Simulation summary

Crystal & Space group & Theory & Remark & Energy relative to the Fmmm order [meV/atom] \\
\hline
AgCu$_3$O$_4$ & P2 & DFT-HSE06 & doubtful: it includes the strain energy of another functional's geometry & 42.43 \\